{"compound": "Sr2CaAl2As4", "space_group": "C2/m, #12", "method": "r2SCAN+rVV10", "mean Bader basin volume (Sr) [Å³]": 20.5, "mean Bader basin volume (Ca) [Å³]": 13.6, "mean Bader basin volume (Al) [Å³]": 7.8, "mean Bader basin volume (As) [Å³]": 38.6}
{"compound": "VAl", "space_group": "Cmmm, #65", "method": "DFT-r2SCAN", "mean Bader basin volume (V) [Å³]": 13.7, "mean Bader basin volume (Al) [Å³]": 15.4}
{"compound": "Na2YPuO4", "space_group": "P2/m, #10", "method": "r2SCAN+U", "mean Bader basin volume (Na) [Å³]": 8.7, "mean Bader basin volume (Y) [Å³]": 12.7, "mean Bader basin volume (Pu) [Å³]": 18.4, "mean Bader basin volume (O) [Å³]": 16.8}
{"compound": "CaPbZnCl6", "space_group": "P-31c", "method": "r2SCAN+rVV10", "mean Bader basin volume (Ca) [Å³]": 13.0, "mean Bader basin volume (Pb) [Å³]": 24.4, "mean Bader basin volume (Zn) [Å³]": 10.3, "mean Bader basin volume (Cl) [Å³]": 31.2}
{"compound": "Y3RhAu", "space_group": "P-1, #2", "method": "DFT-r2SCAN", "mean Bader basin volume (Y) [Å³]": 18.8, "mean Bader basin volume (Rh) [Å³]": 32.8, "mean Bader basin volume (Au) [Å³]": 36.7}
{"compound": "Pd9PtAl2", "space_group": "P4/mmm, #123", "method": "DFT-r2SCAN", "mean Bader basin volume (Pd) [Å³]": 16.1, "mean Bader basin volume (Pt) [Å³]": 17.1, "mean Bader basin volume (Al) [Å³]": 7.0}
{"compound": "Sr2AlGe2", "space_group": "C2/m, #12", "method": "DFT-r2SCAN", "mean Bader basin volume (Sr) [Å³]": 21.1, "mean Bader basin volume (Al) [Å³]": 19.5, "mean Bader basin volume (Ge) [Å³]": 37.0}
{"compound": "Pd3CuZn2", "space_group": "Cmmm", "method": "DFT-r2SCAN", "mean Bader basin volume (Pd) [Å³]": 16.3, "mean Bader basin volume (Cu) [Å³]": 11.2, "mean Bader basin volume (Zn) [Å³]": 10.9}